According to DFT-r2SCAN, hcp lutecium has a basal-plane resistivity scaling figure of merit (ρ0λ) of 15.46 10⁻¹⁶ Ω m² and a c-axis resistivity–mean free path product of 5.897 10⁻¹⁶ Ω m².